According to r²SCAN, TlBa2O4 (space group #139) (remark: the magnetic order is undecided) has a net moment of 0.11 μB per atom.
At the r²SCAN level, Sc5SeS4 (space group #166) shows a superconducting gap of 1.3 meV, a gap spread of 46 %, a London penetration depth of 54 nm, a coherence length of 49 nm, a Sommerfeld coefficient with phonon enhancement of 25 mJ/(K² mol of formula units) and a states of both spins at Fermi level of 0.58 per eV per atom.
At the the study of adsorption in HSE06 (starting from r2SCAN's structures) level, the (10-10) surface of TbNi3Cu2 (space group P6/mmm) shows an adsorption energy of O by HSE06 of -1.97 eV, an adsorption energy of N by HSE06 of -0.88 eV and an adsorption energy of N less that of O by HSE06 of 1.092 eV.
At the r2SCAN+rVV10 level, Fm-3m vanadium dihydride (111) on Fm-3m strontium oxide (100) (remark: this method failed a lab check: work of separation) shows a work of separation of 0.66 J/m².
According to r2SCAN+U, Cd3MnO4 (space group #139) has a bulk modulus of 152 GPa.
At the r2SCAN shifted to the HSE06 gap level, Cs2Na12S7 (space group #147) shows an onset of direct absorption at 1 per μm of 3.31 eV, a computed onset above band gap of 0.47 eV, an onset of direct absorption at 10 per μm of 4.28 eV, a direct absorption at 589 nm of 0.00 per μm and an efficiency of an ideal solar cell 0.5 μm thick by direct absorption of 2.8 %.
According to r2SCAN shifted to the HSE06 gap, Ca2PaNpO8 (space group #10) has a computed onset above band gap of 0.06 eV, an onset of direct absorption at 10 per μm of 3.06 eV, a direct absorption at 589 nm of 0.00 per μm and an efficiency of an ideal solar cell 0.5 μm thick by direct absorption of 13.5 %.
At the r2SCAN+rVV10 level, F-43m HfPdSn(100) on Pca21 PtGeSe(010) shows a work of separation of 2.17 J/m², a shortest distance across of 2.65 Å and an interface dipole of -1.33 eV.
At the HSE06 + spin-orbit coupling level, conduction electrons in Ca2AgSi3 (space group #69) shows a Seebeck coefficient at 900 K (doping 1e+18 per cm³) of -10 μV/K, a Seebeck coefficient at 900 K (doping 1e+19 per cm³) of -10 μV/K, a Seebeck coefficient at 900 K (doping 1e+20 per cm³) of -11 μV/K and a Seebeck coefficient at 900 K (doping 1e+21 per cm³) of -20 μV/K.
According to DD-r2SCANH+SOC, HgMg2ZnSeTe3 (space group Amm2) has a computed band gap of 1.48 eV.
According to r²SCAN, Pr2IrSi3 (space group #191) has a shear modulus of 69 GPa and a Young's modulus of 171 GPa.
At the r²SCAN level, Na10Be4Si4O17 (space group #215) shows a bulk modulus of 76 GPa.